Calculated properties

Q: What does r2SCAN+rVV10 give for non-crystalline Zr0.51La0.26Ti0.12Si0.11O1.87 (remark: a learned potential made the glass)?
A: The k_min(300 K) in the Cahill-Pohl model is 0.93 W/(m K), the Cahill–Pohl κ_min(T → ∞) is 1.1 W/(m K), the longitudinal wave velocity is 5.32 km s⁻¹ and the transverse sound velocity is 2.71 km s⁻¹.

Q: What does r2SCAN+rVV10 give for non-crystalline Ge0.13Sb0.14Te0.73 (remark: a learned potential made the glass; its conductivities tend to be high)?
A: The k_min(300 K) in the Cahill-Pohl model is 0.25 W/(m K), the Cahill–Pohl κ_min(T → ∞) is 0.25 W/(m K), the longitudinal wave velocity is 2.29 km s⁻¹ and the transverse sound velocity is 1.25 km s⁻¹.

Task: estimate the r2SCAN+rVV10 result for non-crystalline Al0.7Mg0.3O1.35 (remark: a learned potential made the glass).
Answer: k_min(300 K) in the Cahill-Pohl model 1.4 W/(m K), Cahill–Pohl κ_min(T → ∞) 1.8 W/(m K), longitudinal wave velocity 7.84 km s⁻¹ and transverse sound velocity 4.23 km s⁻¹

Q: What does r2SCAN+rVV10 give for non-crystalline Si0.48Te0.52 (remark: a learned potential made the glass; its conductivities tend to be high)?
A: The k_min(300 K) in the Cahill-Pohl model is 0.32 W/(m K), the Cahill–Pohl κ_min(T → ∞) is 0.33 W/(m K), the longitudinal wave velocity is 2.80 km s⁻¹ and the transverse sound velocity is 1.57 km s⁻¹.

Task: estimate the r2SCAN+rVV10 result for non-crystalline Si0.71O0.1H0.19 (ρ = 2.207 g/cm³) (remark: a learned potential made the glass).
Answer: k_min(300 K) in the Cahill-Pohl model 1.1 W/(m K), Cahill–Pohl κ_min(T → ∞) 1.3 W/(m K), longitudinal wave velocity 7.12 km s⁻¹ and transverse sound velocity 4.11 km s⁻¹

Q: What does r2SCAN+rVV10 give for non-crystalline SiAlOxNy (Si:Al = 66:34, O:N = 35:65) (remark: a learned potential made the glass)?
A: The k_min(300 K) in the Cahill-Pohl model is 1.5 W/(m K), the Cahill–Pohl κ_min(T → ∞) is 2.2 W/(m K), the longitudinal wave velocity is 9.04 km s⁻¹ and the transverse sound velocity is 5.18 km s⁻¹.

Q: What does r2SCAN+rVV10 give for non-crystalline SiZrOxNy (Si:Zr = 78:22, O:N = 24:76) (remark: a learned potential made the glass)?
A: The k_min(300 K) in the Cahill-Pohl model is 1.4 W/(m K), the Cahill–Pohl κ_min(T → ∞) is 1.9 W/(m K), the longitudinal wave velocity is 8.19 km s⁻¹ and the transverse sound velocity is 4.60 km s⁻¹.

Task: estimate the r2SCAN+rVV10 result for non-crystalline Ge0.27As0.23Se0.31S0.19 (remark: a learned potential made the glass; its conductivities tend to be high).
Answer: k_min(300 K) in the Cahill-Pohl model 0.32 W/(m K), Cahill–Pohl κ_min(T → ∞) 0.33 W/(m K), longitudinal wave velocity 2.59 km s⁻¹ and transverse sound velocity 1.42 km s⁻¹

Q: What does r2SCAN+rVV10 give for amorphous Al51Si49 oxynitride with 43% N (remark: a learned potential made the glass)?
A: The k_min(300 K) in the Cahill-Pohl model is 1.5 W/(m K), the Cahill–Pohl κ_min(T → ∞) is 2.0 W/(m K), the longitudinal wave velocity is 8.63 km s⁻¹ and the transverse sound velocity is 4.86 km s⁻¹.

Task: estimate the r2SCAN+rVV10 result for non-crystalline Zr–Al–O (18.2 at.% Zr, 18.2 at.% Al and 63.6 at.% O) (remark: a learned potential made the glass).
Answer: k_min(300 K) in the Cahill-Pohl model 1.2 W/(m K), Cahill–Pohl κ_min(T → ∞) 1.4 W/(m K), longitudinal wave velocity 6.50 km s⁻¹ and transverse sound velocity 3.42 km s⁻¹

Q: What does r2SCAN+rVV10 give for non-crystalline Al0.48Zr0.31La0.21O1.655 (remark: a learned potential made the glass)?
A: The k_min(300 K) in the Cahill-Pohl model is 1.0 W/(m K), the Cahill–Pohl κ_min(T → ∞) is 1.2 W/(m K), the longitudinal wave velocity is 5.75 km s⁻¹ and the transverse sound velocity is 3.07 km s⁻¹.

Task: estimate the r2SCAN+rVV10 result for non-crystalline Si0.7Zn0.24Al0.06O1.73 (remark: a learned potential made the glass).
Answer: k_min(300 K) in the Cahill-Pohl model 0.92 W/(m K), Cahill–Pohl κ_min(T → ∞) 1.0 W/(m K), longitudinal wave velocity 5.04 km s⁻¹ and transverse sound velocity 2.92 km s⁻¹

Q: What does r2SCAN+rVV10 give for non-crystalline Si–B–C (20 at.% Si, 72 at.% B and 8 at.% C, ρ = 2.234 g/cm³) (remark: a learned potential made the glass)?
A: The k_min(300 K) in the Cahill-Pohl model is 1.7 W/(m K), the Cahill–Pohl κ_min(T → ∞) is 2.6 W/(m K), the longitudinal wave velocity is 10.3 km s⁻¹ and the transverse sound velocity is 6.37 km s⁻¹.

Q: What does r2SCAN+rVV10 give for non-crystalline Sn0.76Mg0.24O1.76 (remark: a learned potential made the glass)?
A: The k_min(300 K) in the Cahill-Pohl model is 1.0 W/(m K), the Cahill–Pohl κ_min(T → ∞) is 1.1 W/(m K), the longitudinal wave velocity is 5.38 km s⁻¹ and the transverse sound velocity is 2.84 km s⁻¹.

Task: estimate the r2SCAN+rVV10 result for non-crystalline In0.39Ga0.3Zn0.19Sn0.12O1.465 (remark: a learned potential made the glass).
Answer: k_min(300 K) in the Cahill-Pohl model 0.93 W/(m K), Cahill–Pohl κ_min(T → ∞) 1.0 W/(m K), longitudinal wave velocity 4.99 km s⁻¹ and transverse sound velocity 2.57 km s⁻¹

Q: What does r2SCAN+rVV10 give for non-crystalline Si0.61P0.25Al0.14O2.055 (remark: a learned potential made the glass; the cells have voids)?
A: The k_min(300 K) in the Cahill-Pohl model is 0.99 W/(m K), the Cahill–Pohl κ_min(T → ∞) is 1.1 W/(m K), the longitudinal wave velocity is 5.41 km s⁻¹ and the transverse sound velocity is 3.30 km s⁻¹.

Task: estimate the r2SCAN+rVV10 result for amorphous Hf92Al8 oxynitride with 27% N (remark: a learned potential made the glass).
Answer: k_min(300 K) in the Cahill-Pohl model 0.90 W/(m K), Cahill–Pohl κ_min(T → ∞) 1.0 W/(m K), longitudinal wave velocity 4.74 km s⁻¹ and transverse sound velocity 2.44 km s⁻¹

Q: What does r2SCAN+rVV10 give for non-crystalline Ta0.54Si0.1Te0.36O2.27 (remark: a learned potential made the glass)?
A: The k_min(300 K) in the Cahill-Pohl model is 0.69 W/(m K), the Cahill–Pohl κ_min(T → ∞) is 0.73 W/(m K), the longitudinal wave velocity is 3.67 km s⁻¹ and the transverse sound velocity is 2.09 km s⁻¹.